DFT results

NbRu(101) [P4/mmm] on an ErAuSn(100) [F-43m] substrate
functional: r2SCAN+rVV10
minimum distance across the interface d_min: 2.58 Å
interface dipole potential: 0.459 eV

Tl2O3 [R-3c]
functional: HSE06
theoretical energy band gap: 0.00 eV
experimental value: Tl2O3 (Ia-3): band gap 1.4 eV

Mo2O5 [Pmmn]
functional: HSE06
max abs(m) in Mo atomic spheres: 0.36 Bohr magnetons

Na2Ba6Mn2Ta2O17 [P-3m1]
functional: r2SCAN+U
Vzz at the Na nucleus: -0.41 ×10²¹ V/m²
EFG asymmetry parameter η at the Na site: 0.00
magnitude of the Na quadrupole coupling constant: 1.03 MHz
highest zero-field quadrupole resonance frequency of the Na nuclei: 0.513 MHz
Vzz at the Mn nucleus: 0.112 ×10²¹ V/m²
EFG asymmetry parameter η at the Mn site: 0.00

ZnSe, N migration by the interstitial mechanism, zinc-blende, charge 0, unpaired electrons: 1
functional: RPA+ on HSE06's orbitals
remark: this method missed its lab check
3D migration barrier: 1.28 eV

Cu2PdSn [Pmmn]
functional: r2SCAN
DOS at EF with SOC: 0.35 per eV per atom

InAlP2(001) covered by Er
functional: r2SCAN with HSE06 band edges
remark: this method failed a lab check: a barrier's change between two contacts on one III–V crystal; this method failed a lab check: a barrier's change between two nitrides or other such compounds on Si or Ge; 4f levels left out
Ec − EF at the interface: 0.66 eV
EF − Ev at the interface: 1.57 eV

B4 MgSe, +2% biaxial strain in the (0001) plane
functional: r2SCAN
softest optical mode frequency at q = 0 (negative if unstable): 64.05 cm⁻¹
orientationally averaged electronic relative permittivity εr,∞: 4.242
static refractive index n(0) averaged over directions: 2.060
linear birefringence (e-ray index minus o-ray index): 0.024
experimental value: unstrained MgSe (phase not stated): refractive index 2.42 (at 589 nm); unstrained MgSe (rock-salt, Fm-3m): electronic permittivity 5.95

NaLuS2 [R-3m], -1.5% biaxial strain in the (0001) plane
functional: DD-RSH-CAM
theoretical direct gap Eg,dir: 4.901 eV

SrGa2Ge2O8 [P21/c]
functional: r2SCAN with HSE06 band edges
remark: only lower bounds
p-type pinning energy E_pin(p) − E_VBM: 2.37 eV
n-type doping limit (E_CBM − EF): 0.32 eV

Ta2VMo [P4/mmm]
functional: r2SCAN
ρλ along the worst axis: 11.3 ×10⁻¹⁶ Ω m²

VFe2Ni [R-3m], on the lattice of MnFe2Ni
functional: PBEsol+DMFT
largest persistent d-electron local moment in the paramagnet: 1.626 Bohr magnetons
largest instantaneous d-shell magnetic moment: 2.305 Bohr magnetons
quasiparticle mass enhancement factor m*/mb: 3.248